Simulation summary

BeAs<sub>2</sub> [No. 14] by r2SCAN + SOC => valence spin splitting 0.00 meV, valence spin splitting coefficient α 0.00 eV Å, conduction spin splitting 0.00 meV, conduction spin splitting coefficient α 0.00 eV Å
Ba<sub>3</sub>Sr<sub>4</sub>(BO<sub>3</sub>)<sub>3</sub>F<sub>5</sub> [No. 186] by r2SCAN + SOC => valence spin splitting 0.00 meV, conduction spin splitting 0.00 meV
Ba<sub>3</sub>HfF<sub>10</sub> [No. 63] by r2SCAN + SOC => valence spin splitting 0.00 meV, valence spin splitting coefficient α 0.00 eV Å, conduction spin splitting 0.00 meV, conduction spin splitting coefficient α 0.00 eV Å
high-pressure clinoenstatite (MgSiO3) [C2/c] by r2SCAN + SOC => valence spin splitting 0.00 meV, valence spin splitting coefficient α 0.00 eV Å, conduction spin splitting 0.00 meV, conduction spin splitting coefficient α 0.00 eV Å
TiO2 [Pnma] by r2SCAN + SOC => valence spin splitting 0.00 meV, valence spin splitting coefficient α 0.00 eV Å, conduction spin splitting 0.00 meV, conduction spin splitting coefficient α 0.00 eV Å
Sr<sub>2</sub>MgSnO<sub>5</sub> [No. 36] by r2SCAN + SOC => valence spin splitting 0.00 meV, conduction spin splitting 0.00 meV
CF<sub>4</sub> [No. 15] by r2SCAN + SOC => valence spin splitting 0.00 meV, valence spin splitting coefficient α 0.00 eV Å, conduction spin splitting 0.00 meV, conduction spin splitting coefficient α 0.00 eV Å
CsBaTaS4 [P21/m] by r2SCAN + SOC => valence spin splitting 0.00 meV, valence spin splitting coefficient α 0.00 eV Å, conduction spin splitting 0.00 meV, conduction spin splitting coefficient α 0.00 eV Å
Ba<sub>2</sub>MgSb<sub>2</sub> [No. 72] by r2SCAN + SOC => valence spin splitting 0.00 meV, valence spin splitting coefficient α 0.00 eV Å, conduction spin splitting 0.00 meV, conduction spin splitting coefficient α 0.00 eV Å
MgZn<sub>2</sub>(AsO<sub>4</sub>)<sub>2</sub> [No. 14] by r2SCAN + SOC => valence spin splitting 0.00 meV, valence spin splitting coefficient α 0.00 eV Å, conduction spin splitting 0.00 meV, conduction spin splitting coefficient α 0.00 eV Å
C<sub>16</sub>H<sub>8</sub>Br<sub>2</sub>F<sub>4</sub>N<sub>2</sub> [No. 2] by r2SCAN + SOC => valence spin splitting 0.00 meV, valence spin splitting coefficient α 0.00 eV Å, conduction spin splitting 0.00 meV, conduction spin splitting coefficient α 0.00 eV Å
Ca<sub>2</sub>SnS<sub>4</sub> [No. 62] by r2SCAN + SOC => valence spin splitting 0.00 meV, valence spin splitting coefficient α 0.00 eV Å, conduction spin splitting 0.00 meV, conduction spin splitting coefficient α 0.00 eV Å
Cs2Sn(NH2)6 [P-3] by r2SCAN + SOC => valence spin splitting 0.00 meV, valence spin splitting coefficient α 0.00 eV Å, conduction spin splitting 0.00 meV, conduction spin splitting coefficient α 0.00 eV Å
InAsO4 [I41/amd] by r2SCAN + SOC => valence spin splitting 0.00 meV, valence spin splitting coefficient α 0.00 eV Å, conduction spin splitting 0.00 meV, conduction spin splitting coefficient α 0.00 eV Å
C7H11N3O [P21/m] by r2SCAN + SOC => valence spin splitting 0.00 meV, valence spin splitting coefficient α 0.00 eV Å, conduction spin splitting 0.00 meV, conduction spin splitting coefficient α 0.00 eV Å
Mg2CdO3 [Cc] by r2SCAN + SOC => valence spin splitting 4 meV, conduction spin splitting 0.00 meV
CsAg2VO4 [I-42m] by r2SCAN + SOC => valence spin splitting 0.00 meV, conduction spin splitting 0.00 meV
Cs2PtPo2 [Immm] by r2SCAN + SOC => valence spin splitting 0.00 meV, valence spin splitting coefficient α 0.00 eV Å, conduction spin splitting 0.00 meV, conduction spin splitting coefficient α 0.00 eV Å
RaSeF<sub>6</sub> [No. 166] by r2SCAN + SOC => valence spin splitting 0.00 meV, valence spin splitting coefficient α 0.00 eV Å, conduction spin splitting 0.00 meV, conduction spin splitting coefficient α 0.00 eV Å
C<sub>15</sub>H<sub>13</sub>N<sub>3</sub>O<sub>2</sub> [No. 2] by r2SCAN + SOC => valence spin splitting 0.00 meV, valence spin splitting coefficient α 0.00 eV Å, conduction spin splitting 0.00 meV, conduction spin splitting coefficient α 0.00 eV Å
LaZrO<sub>2</sub>N [No. 62] by r2SCAN + SOC => valence spin splitting 0.00 meV, valence spin splitting coefficient α 0.00 eV Å, conduction spin splitting 0.00 meV, conduction spin splitting coefficient α 0.00 eV Å
BaPb2Te3 [Immm] by r2SCAN + SOC => valence spin splitting 0.00 meV, valence spin splitting coefficient α 0.00 eV Å, conduction spin splitting 0.00 meV, conduction spin splitting coefficient α 0.00 eV Å
C<sub>7</sub>H<sub>8</sub>N<sub>2</sub>O [No. 4] by r2SCAN + SOC => valence spin splitting 0.00 meV, conduction spin splitting 0.00 meV
CaPbMgO<sub>4</sub> [No. 74] by r2SCAN + SOC => valence spin splitting 0.00 meV, valence spin splitting coefficient α 0.00 eV Å, conduction spin splitting 0.00 meV, conduction spin splitting coefficient α 0.00 eV Å
Ra<sub>2</sub>B<sub>2</sub>O<sub>5</sub> [No. 2] by r2SCAN + SOC => valence spin splitting 0.00 meV, valence spin splitting coefficient α 0.00 eV Å, conduction spin splitting 0.00 meV, conduction spin splitting coefficient α 0.00 eV Å
AgScP<sub>2</sub>O<sub>7</sub> [No. 5] by r2SCAN + SOC => valence spin splitting 0.00 meV, conduction spin splitting 0.00 meV
Ba<sub>3</sub>Bi<sub>2</sub>O<sub>8</sub> [No. 166] by r2SCAN + SOC => valence spin splitting 0.00 meV, valence spin splitting coefficient α 0.00 eV Å, conduction spin splitting 0.00 meV, conduction spin splitting coefficient α 0.00 eV Å
Zn<sub>2</sub>PdCl<sub>6</sub> [No. 15] by r2SCAN + SOC => valence spin splitting 0.00 meV, valence spin splitting coefficient α 0.00 eV Å, conduction spin splitting 0.00 meV, conduction spin splitting coefficient α 0.00 eV Å
C<sub>2</sub>H<sub>2</sub>N<sub>4</sub>O<sub>12</sub> [No. 14] by r2SCAN + SOC => valence spin splitting 0.00 meV, valence spin splitting coefficient α 0.00 eV Å, conduction spin splitting 0.00 meV, conduction spin splitting coefficient α 0.00 eV Å
K<sub>3</sub>BrF<sub>6</sub> [No. 14] by r2SCAN + SOC => valence spin splitting 0.00 meV, valence spin splitting coefficient α 0.00 eV Å, conduction spin splitting 0.00 meV, conduction spin splitting coefficient α 0.00 eV Å
KMoO3(IO3) [P21/c] by r2SCAN + SOC => valence spin splitting 0.00 meV, valence spin splitting coefficient α 0.00 eV Å, conduction spin splitting 0.00 meV, conduction spin splitting coefficient α 0.00 eV Å
NbSbO4 [Pnna] by r2SCAN + SOC => valence spin splitting 0.00 meV, valence spin splitting coefficient α 0.00 eV Å, conduction spin splitting 0.00 meV, conduction spin splitting coefficient α 0.00 eV Å